Calculated properties

Task: estimate the r²SCAN+rVV10 result for hexagonal NaSrP (P-62m).
Answer: cell volume V 225.5 Å³ and number of atoms in the cell 9

Q: What does optB88-vdW give for TiPt2Al (P4/mmm)?
A: The cell volume V (Z = 1) is 60.34 Å³ and the volume per atom is 15.09 Å³.